First-principles data

YCuS2(100) [Pnma]/GaSb(100) [F-43m] heterointerface by r2SCAN+rVV10 with HSE06 band edges => hole barrier from YCuS2 into GaSb -1.65 eV, electron barrier from GaSb into YCuS2 0.39 eV
Ga2AsP(100) [P-4m2] [zincblende (110)]/CdO(100) [Fm-3m] heterointerface by r2SCAN+rVV10 with HSE06 band edges => hole barrier from Ga2AsP into CdO 1.59 eV, electron barrier from CdO into Ga2AsP 2.47 eV
InSe(0001) [R3m]/LaOF(101) [P4/nmm] heterointerface by r2SCAN+rVV10 with HSE06 band edges => hole barrier from InSe into LaOF 0.87 eV, electron barrier from LaOF into InSe -4.40 eV
GaAs(111)B [F-43m]/AlAs(111)A [F-43m] heterointerface, lattice match 3 by r2SCAN+rVV10 with dielectric-dependent hybrid r2SCAN band edges (remark: not checked against measurements) => hole barrier from GaAs into AlAs 0.71 eV; vs measured: the interface of GaAs with AlAs: valence band offset 0.44 eV (in size, photoemission)